When amorphous Fe70Co18B12 is calculated with r²SCAN (remark: a learned potential made the glass), the constant-volume specific heat (harmonic approximation, 100 K) is 0.233 J/(g K), the constant-volume specific heat (harmonic approximation, 150 K) is 0.327 J/(g K), the constant-volume specific heat (harmonic approximation, 200 K) is 0.381 J/(g K), the constant-volume specific heat (harmonic approximation, 250 K) is 0.412 J/(g K), the constant-volume specific heat (harmonic approximation, 300 K) is 0.432 J/(g K) and the constant-volume specific heat (harmonic approximation, 400 K) is 0.455 J/(g K).